First-principles data

Formula	Symmetry	Case	Functional	Remark	Result
MoAl4	R-3m, no. 166	-	PBEsol	without LO-TO splitting	highest phonon wavenumber at q = 0 (without LO–TO splitting) 333 cm^-1
V6NiSn	Pm-3, no. 200	double counting: fixed, bands: r2scan, kelvin: 600	r²SCAN+DMFT at 600 K with a fixed double counting, paramagnetic	-	paramagnetic DMFT band gap 0.0 eV; effective mass enhancement from dynamical mean-field theory 1.37; DMFT electronic specific heat coefficient per formula unit 47.8 mJ/(mol K²); largest long-lived local moment of the paramagnet along a single axis from dynamical mean-field theory 0.37 μB; largest unscreened (instantaneous) local moment along one axis within DMFT 1.89 μB